Calculations on Sr$_2$Mg$_2$Au$_2$SiGe$_3$ (space group No. 5) with PBEsol yield a volume of the conventional unit cell of 418.3 Å³ and a number of atoms in the cell of 20.
Calculations on Sc$_4$InAl (space group No. 38) with HSE06 yield a unit-cell volume of 267.0 Å³ and a number of formula units Z of 2.
With MACE-MPA-0 (machine-learned potential), we obtain for Ca$_4$La$_2$AlInO$_2$ (space group No. 139) a unit cell volume (20 atoms) of 483.2 Å³.
With MACE-MPA-0 (machine-learned potential), we obtain for TaNb$_5$N$_6$ (space group No. 174) a conventional cell volume of 138.0 Å³ and a number of formula units Z of 1.
Calculations on W$_4$Be$_2$C$_5$ (space group No. 166) with r2SCAN yield a volume of the conventional unit cell (hexagonal axes) of 306.9 Å³, a number of formula units Z of 3 and a volume per atom of 9.300 Å³.
Calculations on Ba5Sc2Nb14O23F2 (space group I4/mmm) with r2SCAN yield a cell volume of 1277 Å³ and a number of formula units Z of 2.
With PBEsol, we obtain for PtNi4 (space group Immm) a unit-cell volume (10 atoms) of 114.4 Å³.
With LDA, we obtain for potassium oxide (space group No. 225) a unit-cell volume of 238.3 Å³ and a number of formula units Z of 4.
Calculations on Pt$_4$Cu$_5$ (space group No. 139) with MACE-MPA-0 (machine-learned potential) yield a conventional cell volume (18 atoms) of 247.9 Å³ and a volume per atom of 13.77 Å³.
Calculations on Ag$_2$BeSnS$_4$ (space group No. 121) with r2SCAN+rVV10 yield a cell volume V (Z = 2) of 333.3 Å³ and a volume per atom of 20.83 Å³.
With r2SCAN+rVV10, we obtain for Li$_2$PtH$_4$ (space group No. 139) a cell volume V of 129.6 Å³ and a number of atoms in the cell of 14.
Calculations on Mn$_7$Sn (space group No. 225) with PET-OMat-S (machine-learned potential) yield a unit-cell volume (Z = 4) of 416.6 Å³.